{"formula": "Si2S3O", "sg": "C2", "xc": "revTPSS", "unit cell volume (Z = 2) [Å³]": 248.6}
{"formula": "Ga13Ge2", "sg": "R-3m", "xc": "r2SCAN", "volume of the conventional unit cell (hexagonal axes) [Å³]": 1048, "number of formula units Z": 3}
{"formula": "Pb3Ag3AsP2", "sg": "P-6", "xc": "PET-OMAD-S (machine-learned potential)", "unit-cell volume (Z = 1) [Å³]": 191.2, "volume per atom [Å³]": 21.24}
{"formula": "CaZn2CoTe4", "sg": "P3m1", "xc": "r2SCAN", "volume of the unit cell [Å³]": 880.6, "number of atoms in the cell": 32}